Computed values

Crystal & Symmetry & System & Functional & Remark & Result \\
\hline
delta′-Ti2N & - & +2.25% biaxial strain in the (110) plane, other dimensions held & r2SCAN & - & mean distance to the nearest neighbour 2.074 Å; shortest distance from Ti to its first shell of neighbours 2.074 Å; longest distance from Ti to its first shell of neighbours 2.100 Å \\
rhombohedral RbN3 & R-3m & on the lattice of KN3 & HSE06 & - & mean distance to the nearest neighbour 1.599 Å; mean distance from the Rb site to its 6 nearest neighbours 2.881 Å \\
trigonal MgCd5SeTe5 & P3m1 & on the lattice of MgZn5SeTe5 & r2SCAN & - & mean distance to the nearest neighbour 2.630 Å; mean distance from the Cd site to its 4 nearest neighbours 2.665 Å \\
(1 0 0) tetragonal InSb surface & P42/mnm & 11.9 Å film & r2SCAN & - & mean distance to the nearest neighbour 2.810 Å; distance between the film's outermost nuclei 9.577 Å; shortest distance between two atoms 2.767 Å \\
(0 1 0) orthorhombic CaTi2N3 surface & Immm & 6.2 Å film & r2SCAN & - & mean distance to the nearest neighbour 2.044 Å; distance between the film's outermost nuclei 4.238 Å; shortest distance between two atoms 1.896 Å \\
orthorhombic IrCr2SbO8 & Cmmm & +1.5% uniaxial strain along [001], other dimensions held & r2SCAN & doubtful & mean distance to the nearest neighbour 1.962 Å; shortest distance from Cr to its first shell of neighbours 1.963 Å; longest distance from Cr to its first shell of neighbours 1.996 Å \\
trigonal NbMo2S3Se3 & P3m1 & +1% uniaxial strain along [1-100], other dimensions held & r²SCAN+D3(BJ) & - & mean distance to the nearest neighbour 2.469 Å; shortest distance from S to its first shell of neighbours 2.422 Å; longest distance from S to its first shell of neighbours 2.451 Å \\